Simulation summary

According to r2SCAN+rVV10, ordered Hg₀.₅Zn₀.₅Se (Pmn2₁) has an elastic constant (C44) of 27.8 GPa, an elastic constant (C55) of 28.9 GPa and an elastic constant (C66) of 10.6 GPa.
According to r2SCAN+rVV10, C₇H₁₃ClOPdS (P1̄) has an elastic constant (C44) of 9.8 GPa, an elastic constant (C55) of 8.1 GPa, an elastic constant (C66) of 6.3 GPa, an elastic constant (C14) of 1.9 GPa, an elastic constant (C15) of -0.4 GPa and an elastic constant (C16) of 0.5 GPa.
At the r2SCAN level, CoNb (Cmcm) shows an elastic constant (C44) of 124 GPa, an elastic constant (C55) of 111 GPa and an elastic constant (C66) of 25.4 GPa.
According to r2SCAN+rVV10, PbKAs (P6₃mc) has an elastic constant (C11) of 51.4 GPa, an elastic constant (C12) of 17.4 GPa, an elastic constant (C13) of 17.2 GPa, an elastic constant (C33) of 32.9 GPa and an elastic constant (C44) of 16.9 GPa.
According to r2SCAN, Au₂Sb (C2/m) has an elastic constant (C11) of 110 GPa, an elastic constant (C12) of 103 GPa, an elastic constant (C13) of 82.1 GPa, an elastic constant (C22) of 124 GPa, an elastic constant (C23) of 78.2 GPa and an elastic constant (C33) of 105 GPa.
At the r2SCAN+rVV10 level, C₅H₆N₄ (P1̄) shows an elastic constant (C44) of 7.2 GPa, an elastic constant (C55) of 12.8 GPa, an elastic constant (C66) of 9.2 GPa, an elastic constant (C14) of 1.7 GPa, an elastic constant (C15) of -3.5 GPa and an elastic constant (C16) of -6.9 GPa.
According to r2SCAN+rVV10 and r2SCAN, Al₃AsSe₃ (Cm) has an elastic constant (C44) of 34.3 GPa, an elastic constant (C55) of 24.6 GPa, an elastic constant (C66) of 18.4 GPa, an elastic constant (C15) of -1.2 GPa, an elastic constant (C25) of 5.2 GPa and an elastic constant (C35) of -12.6 GPa.
According to r2SCAN, BaMgGa2Al (I-4m2) has an elastic constant (C11) of 93.8 GPa, an elastic constant (C12) of 28.3 GPa, an elastic constant (C13) of 30.5 GPa, an elastic constant (C33) of 81.0 GPa, an elastic constant (C44) of 51.6 GPa and an elastic constant (C66) of 39.4 GPa.
At the r2SCAN level, Mn₅Sc₂B₄ (Fmmm) shows an elastic constant (C44) of 124 GPa, an elastic constant (C55) of 70.5 GPa and an elastic constant (C66) of 71.5 GPa.
At the r2SCAN level, Sc3ZrN4 (Cmmm) shows an elastic constant (C11) of 455 GPa, an elastic constant (C12) of 112 GPa, an elastic constant (C13) of 107 GPa, an elastic constant (C22) of 459 GPa, an elastic constant (C23) of 112 GPa and an elastic constant (C33) of 461 GPa.
At the r2SCAN+U level, NiNaAsO₄ (R3̄) shows an elastic constant (C11) of 149 GPa, an elastic constant (C12) of 54.5 GPa, an elastic constant (C13) of 42.9 GPa, an elastic constant (C33) of 136 GPa, an elastic constant (C44) of 26.9 GPa and an elastic constant (C14) of 4.7 GPa.
According to r2SCAN+U, MnY₃O₇ (C222₁) has an elastic constant (C44) of 99.2 GPa, an elastic constant (C55) of 97.0 GPa and an elastic constant (C66) of 82.1 GPa.
At the r2SCAN level, LaCaGe (P6̄2m) shows an elastic constant (C11) of 89.2 GPa, an elastic constant (C12) of 31.6 GPa, an elastic constant (C13) of 27.7 GPa, an elastic constant (C33) of 82.8 GPa and an elastic constant (C44) of 36.3 GPa.
According to r2SCAN, OsSr₃O₆ (P1̄) has an elastic constant (C44) of 65.3 GPa, an elastic constant (C55) of 50.3 GPa, an elastic constant (C66) of 52.8 GPa, an elastic constant (C14) of 10.9 GPa, an elastic constant (C15) of 8.6 GPa and an elastic constant (C16) of -18.8 GPa.
According to r2SCAN, SnSc₄AsSe₂ (P2/m) has an elastic constant (C11) of 139 GPa, an elastic constant (C12) of 45.3 GPa, an elastic constant (C13) of 51.7 GPa, an elastic constant (C22) of 134 GPa, an elastic constant (C23) of 53.5 GPa and an elastic constant (C33) of 131 GPa.
At the r2SCAN level, Zr4AuIn3 (P4/mmm) shows an elastic constant (C11) of 161 GPa, an elastic constant (C12) of 71.8 GPa, an elastic constant (C13) of 86.6 GPa, an elastic constant (C33) of 156 GPa, an elastic constant (C44) of 82.4 GPa and an elastic constant (C66) of 40.1 GPa.
At the r2SCAN+rVV10 and HSE06 level, MnK₆Te₄ (P6₃mc) shows an elastic constant (C11) of 33.4 GPa, an elastic constant (C12) of 14.4 GPa, an elastic constant (C13) of 13.1 GPa, an elastic constant (C33) of 17.5 GPa and an elastic constant (C44) of 9.0 GPa.
According to r2SCAN, Mn₃Nd₂Sb₄S₁₂ (P1̄) has an elastic constant (C45) of -4.3 GPa, an elastic constant (C46) of -2.3 GPa and an elastic constant (C56) of 0.7 GPa.
At the r2SCAN level, Ga₃NiSc₂ (Cm) shows an elastic constant (C44) of 63.7 GPa, an elastic constant (C55) of 60.2 GPa, an elastic constant (C66) of 67.0 GPa, an elastic constant (C15) of 4.8 GPa, an elastic constant (C25) of 16.0 GPa and an elastic constant (C35) of 12.3 GPa.
According to r2SCAN+U+rVV10, V(BF4)2 (C2/m) has an elastic constant (C44) of 14.6 GPa, an elastic constant (C55) of 21.8 GPa, an elastic constant (C66) of 6.4 GPa, an elastic constant (C15) of -13.3 GPa, an elastic constant (C25) of -5.0 GPa and an elastic constant (C35) of 1.2 GPa.
According to r2SCAN, Ba₂BN₂F (Pnma) has an elastic constant (C11) of 86.2 GPa, an elastic constant (C12) of 49.1 GPa, an elastic constant (C13) of 58.1 GPa, an elastic constant (C22) of 95.7 GPa, an elastic constant (C23) of 35.4 GPa and an elastic constant (C33) of 88.8 GPa.
At the r2SCAN level, Ca2UO5 (P21/c) shows an elastic constant (C46) of 0.7 GPa.
According to r2SCAN, AgSiF₆ (P1̄) has an elastic constant (C45) of 5.2 GPa, an elastic constant (C46) of -13.0 GPa and an elastic constant (C56) of -16.2 GPa.
According to r2SCAN, TiNiP2 (Pnma) has an elastic constant (C11) of 247 GPa, an elastic constant (C12) of 99.3 GPa, an elastic constant (C13) of 88.6 GPa, an elastic constant (C22) of 306 GPa, an elastic constant (C23) of 113 GPa and an elastic constant (C33) of 244 GPa.
At the r2SCAN+rVV10 level, C₃₀H₂₂Co₂N₄O₁₀ (P1̄) shows an elastic constant (C45) of 0.7 GPa, an elastic constant (C46) of 1.9 GPa and an elastic constant (C56) of 3.2 GPa.
At the r2SCAN level, CuNbTe2 (P21/m) shows an elastic constant (C46) of 5.2 GPa.
At the r2SCAN level, Mo₂V₄Ti₃ (C2/m) shows an elastic constant (C11) of 237 GPa, an elastic constant (C12) of 84.3 GPa, an elastic constant (C13) of 109 GPa, an elastic constant (C22) of 239 GPa, an elastic constant (C23) of 111 GPa and an elastic constant (C33) of 235 GPa.
At the r2SCAN level, In₄ScCaO₈ (R3m) shows an elastic constant (C11) of 205 GPa, an elastic constant (C12) of 117 GPa, an elastic constant (C13) of 103 GPa, an elastic constant (C33) of 203 GPa, an elastic constant (C44) of 38.2 GPa and an elastic constant (C14) of 10.9 GPa.
According to r2SCAN+rVV10, PbCsPS₄ (Pnma) has an elastic constant (C11) of 40.8 GPa, an elastic constant (C12) of 13.9 GPa, an elastic constant (C13) of 16.2 GPa, an elastic constant (C22) of 50.0 GPa, an elastic constant (C23) of 7.5 GPa and an elastic constant (C33) of 25.6 GPa.
According to r2SCAN, Sr2Pt2Cd (Immm) has an elastic constant (C44) of 23.0 GPa, an elastic constant (C55) of 28.4 GPa and an elastic constant (C66) of 36.0 GPa.
According to r2SCAN+rVV10, Sr2ZnSbP (P21/m) has an elastic constant (C11) of 58.9 GPa, an elastic constant (C12) of 22.0 GPa, an elastic constant (C13) of 24.0 GPa, an elastic constant (C22) of 102 GPa, an elastic constant (C23) of 23.0 GPa and an elastic constant (C33) of 60.6 GPa.
At the r2SCAN+rVV10 level, Bi₃Ba₄ (I4̄3d) shows an elastic constant (C11) of 55.6 GPa, an elastic constant (C12) of 14.5 GPa and an elastic constant (C44) of 10.7 GPa.